First-principles data

| Formula | Functional | Remark | Density [g cm⁻³] |
|---|---|---|---|
| a-InSnGaOx (In:Sn:Ga = 60:35:5) | r2SCAN+rVV10 | a learned potential made the glass | 6.63 |